Computed values

Q: What does r²SCAN give for MnNiCu2 (space group I4/mmm)?
A: The plasma frequency is 6.10 eV, the square root of the mean-square Fermi velocity is 6.61 ×10⁵ m/s, the interconnect figure of merit ρλ is 9.70 ×10⁻¹⁶ Ω m², the lowest Drude plasma frequency is 5.90 eV, the maximum plasma energy ħω_p is 6.49 eV and the product of bulk resistivity and mean free path (ρ0λ) along the optimal axis is 8.73 ×10⁻¹⁶ Ω m².

Task: estimate the OFR2 result for cubic RuCuGaAl (space group F4̄3m).
Answer: volume per atom 13.1 Å^3/atom

Task: estimate the HSE06 result for cubic K₄NaCd₃F₁₂ (space group Im3̄m).
Answer: calculated band gap Eg 0.00 eV

Task: estimate the r2SCAN+U result for cubic SrFeCmHfO₆ (space group F4̄3m).
Answer: size of the spin moment per iron atom with spin-orbit interaction included 3.99 μ_B and magnitude of the Cm spin magnetic moment with spin-orbit coupling 6.60 μ_B

Task: estimate the r2SCAN+rVV10 result for a CaSnO₃(011̄2) [R3̄]/GaP(110) [F4̄3m] stack.
Answer: ideal work of separation (W_sep) 1.25 J/m^2, shortest nearest-neighbor distance across the interface 1.91 angstrom and dipole-induced potential shift at the interface -1.85 eV

Q: What does r2SCAN+SOC give for electrons in YbZn2Sb2 (space group P-3m1) (remark: The undoped crystal's own electrons and holes change the coefficient by 10 μV/K or more up to 10²⁰ per cm³ at 300 K, up to 10²¹ at 600 K and up to 10²¹ at 900 K, and the second set's often at heavier doping and lower temperature too. Those values hang on the overlap, and on giving electrons and holes the same relaxation time. r2SCAN can close a real gap)?
A: The peak thermoelectric power factor per relaxation time at room temperature is 15 ×10¹⁰ W/(m K² s), the peak thermoelectric power factor per relaxation time at 600 K is 42 ×10¹⁰ W/(m K² s) and the peak thermoelectric power factor per relaxation time at 900 K is 70 ×10¹⁰ W/(m K² s).

Q: What does r²SCAN give for Cu3ScS3 (space group R-3) (at 300 K)?
A: The heat-carrier mean free path (median) is 18 nm, the κ-weighted median phonon speed is 2.6 km/s and the median relaxation time τ of the heat carriers is 7.1 ps.

Q: What does r2SCAN+rVV10 give for MoSe2 on HfNBr?
A: The areal binding energy is 15.31 meV Å⁻², the interlayer separation is 3.566 angstrom and the interface dipole (ID) is 0.077 eV.

Q: What does Boltzmann equation in r2SCAN, with Ga's mass set to 27 give for CuAu-ordered GaAlN2 (space group P-4m2) (temperature: 300, grain: 20, mass of: Ga, mass: 27.0)?
A: The κl,avg (T = 300 K, grain size 20 nm, BTE/r2SCAN, mass of one species altered) is 31.81 W/m-K.

Q: What does r²SCAN give for the (100) surface of SrNi2Sn2 (space group P4/nmm) (ending in SrNi2Sn2 over SrNi2Sn2)?
A: The Sr surface-atom displacement along the outward normal, referenced to the slab center is 0.00 angstrom and the Sn surface-atom displacement along the outward normal, referenced to the slab center is 0.14 angstrom.

Task: estimate the r²SCAN result for rhombohedral Ta₃WCo₈ (space group R3m) (in the ferromagnetic phase) (remark: doubtful).
Answer: volume per atom 12.7 Å^3/atom

Task: estimate the r²SCAN result for CsKRb2Mg4P4 (space group I4mm) (+2% biaxial strain in the (100) plane, other dimensions held).
Answer: εs 10.7

Task: estimate the r²SCAN result for cubic InSi (space group P4̄3n).
Answer: volume per atom 22.7 Å^3/atom

Task: estimate the r²SCAN result for monoclinic MgRhAu (space group Cm).
Answer: ΔEf -0.36 eV/atom

Q: What does r²SCAN give for CuMgF5 (space group C2/c)?
A: The average Bader volume of Cu is 6.9 Å3, the average Bader volume of Mg is 4.7 Å3 and the average Bader volume of F is 13.9 Å3.

Q: What does r²SCAN give for orthorhombic Hf₄FeGa₃ (space group Pmm2)?
A: The electronic density of states N(EF) with SO coupling is 0.61 per eV per atom.